Calculations on CuO4RuZn (space group #74) with DFT (r2SCAN) yield an E_hull of 51 meV per atom, a cohesive energy of 4.44 eV per atom, a density of states at the Fermi energy of 0.21 per eV per atom, a γ_band of 3.36 mJ/(mol K²) and a density of 6.39 g/cm³. Calculations on MnPd12Zr3 (space group #123) with DFT (r2SCAN) yield an E_hull of 0.0 meV per atom, a cohesive energy of 5.09 eV per atom, a density of states at the Fermi energy of 0.18 per eV per atom, a γ_band of 6.9 mJ/(mol K²) and a density of 10.59 g/cm³. With DFT (r2SCAN), we obtain for CaMn4Sn6 (space group #121) an E_hull of 107 meV per atom, a cohesive energy of 3.22 eV per atom, a density of states at the Fermi energy of 0.46 per eV per atom, a γ_band of 11.9 mJ/(mol K²), a density of 6.60 g/cm³ and a formation enthalpy with spin-orbit coupling of -0.079 eV per atom. Calculations on BaN8Si6 (space group #44) with DFT (r2SCAN) yield a S_vib at 50 K of 10 J/(mol K), a S_vib at 100 K of 38 J/(mol K), a S_vib at 200 K of 110 J/(mol K), a S_vib at 298 K of 183 J/(mol K), a S_vib at 600 K of 372 J/(mol K) and a S_vib at 1000 K of 543 J/(mol K). With r2SCAN+rVV10, we obtain for HfGeS4 (space group Cmc21) a heat capacity Cv at 50 K of 29.4 J/(mol K), a heat capacity Cv at 100 K of 73.2 J/(mol K), a heat capacity Cv at 200 K of 118.2 J/(mol K), a heat capacity Cv at 298 K of 133.2 J/(mol K), a heat capacity Cv at 600 K of 145.2 J/(mol K) and a heat capacity Cv at 1000 K of 148.2 J/(mol K). Calculations on CaMg2Sb2 (space group #164) (under 2 GPa pressure) with PET-OMAD-S (machine-learned potential) yield a lowest zone-center optical phonon frequency (negative if imaginary) of 81.80 cm⁻¹, a mean linear expansion coefficient α at room temperature of 13.50 10⁻⁶/K, an α⊥c(300 K) of 11.11 10⁻⁶/K, a c-axis coefficient of thermal expansion (CTE) at room temperature of 18.27 10⁻⁶/K, a macroscopic Grüneisen parameter at room temperature of 1.321 and an isobaric heat capacity Cp at room temperature of 119.40 J/(mol K). With DFT (r2SCAN), we obtain for Ca2CoSn8 (space group P4/mmm) an E_hull of 94 meV per atom, a cohesive energy of 3.38 eV per atom, a density of states at the Fermi energy of 0.32 per eV per atom, a γ_band of 8.4 mJ/(mol K²), a density of 6.70 g/cm³ and a formation enthalpy with spin-orbit coupling of -0.203 eV per atom. Calculations on O6Pt2Sr (space group #162) with DFT (r2SCAN) yield an E_hull of 52 meV per atom, a cohesive energy of 4.51 eV per atom, a density of states at the Fermi energy of 0.13 per eV per atom, a γ_band of 2.79 mJ/(mol K²), a density of 7.49 g/cm³ and a formation enthalpy with spin-orbit coupling of -1.182 eV per atom.